With DFT-r2SCAN, we obtain for beta-indium(II) selenide a band edge's slope at 300 K (conduction edge at a fixed lattice) of -0.26 meV/K, a band edge's zero point shift (conduction edge at a fixed lattice) of -25 meV and a band edge's shift at 300 K (conduction edge at a fixed lattice) of -90 meV.
Calculations on AgAuP3 (C2/m) with DFT-r2SCAN (remark: By 300 K the gap moves by over half of itself, which is too much for a theory of second order) yield a band edge's slope at 300 K (valence edge at a fixed lattice) of -0.22 meV/K, a band edge's zero point shift (valence edge at a fixed lattice) of -5 meV and a band edge's shift at 300 K (valence edge at a fixed lattice) of -63 meV.
With DFT-r2SCAN, we obtain for double perovskite lanthanum magnesium titanate a band edge's slope at 300 K (valence edge at a fixed lattice) of 0.30 meV/K, a band edge's zero point shift (valence edge at a fixed lattice) of 249 meV and a band edge's shift at 300 K (valence edge at a fixed lattice) of 294 meV.
Calculations on CdGaSbTe (R3m) with DFT-r2SCAN yield a band edge's slope at 300 K (valence edge at a fixed lattice) of 0.12 meV/K, a band edge's zero point shift (valence edge at a fixed lattice) of 15 meV and a band edge's shift at 300 K (valence edge at a fixed lattice) of 43 meV.
With DFT-r2SCAN, we obtain for Ca2GeO4 (Pnma) a band edge's slope at 300 K (valence edge at a fixed lattice) of 0.52 meV/K, a band edge's zero point shift (valence edge at a fixed lattice) of 379 meV and a band edge's shift at 300 K (valence edge at a fixed lattice) of 462 meV.
With DFT-r2SCAN, we obtain for MgHfO3 (R3c) a band edge's slope at 300 K (valence edge at a fixed lattice) of 0.47 meV/K, a band edge's zero point shift (valence edge at a fixed lattice) of 332 meV and a band edge's shift at 300 K (valence edge at a fixed lattice) of 408 meV.
Calculations on ScGa7N8 (Cm) with DFT-r2SCAN yield a band edge's slope at 300 K (valence edge at a fixed lattice) of 0.18 meV/K, a band edge's zero point shift (valence edge at a fixed lattice) of 122 meV and a band edge's shift at 300 K (valence edge at a fixed lattice) of 153 meV.
Calculations on Zn4TeSe3 (P-43m) with DFT-r2SCAN yield a band edge's slope at 300 K (valence edge at a fixed lattice) of 0.16 meV/K, a band edge's zero point shift (valence edge at a fixed lattice) of 30 meV and a band edge's shift at 300 K (valence edge at a fixed lattice) of 64 meV.
With DFT-r2SCAN, we obtain for rock-salt cadmium monosulfide (Fm-3m) a band edge's slope at 300 K (conduction edge at a fixed lattice) of 0.55 meV/K, a band edge's zero point shift (conduction edge at a fixed lattice) of 26 meV and a band edge's shift at 300 K (conduction edge at a fixed lattice) of 156 meV.